First-principles data

compound; symmetry; functional; result
hexagonal PdCd₂Ga; P6₃/mmc, hexagonal; r²SCAN, harmonic; "ω_max (r2SCAN) 204 cm⁻¹; r2SCAN minimum phonon frequency ω_min over cell-doubling modes (< 0 if imaginary) 36 cm⁻¹; ω_upper/ω_lower of the lowest phonon gap (r2SCAN, 1 for no gap) 1.22"
calcite-type gallium borate; -; r²SCAN, harmonic; "ω_max (r2SCAN) 1422 cm⁻¹; r2SCAN minimum phonon frequency ω_min over cell-doubling modes (< 0 if imaginary) 145 cm⁻¹; ratio of the frequencies just above and just below the lowest phonon gap in r2SCAN (1 for a gapless spectrum) 1.21; harmonic vibrational heat capacity per unit volume at 298 K calculated with r2SCAN 2.912 MJ/(m³·K)"